1. tetragonal ordered HgS0.5Se0.5 in P-4m2, tetragonal: LDA (remark: doubtful: it includes the strain energy of another functional's geometry) total energy with respect to the I-42d structure 3.38 meV atom⁻¹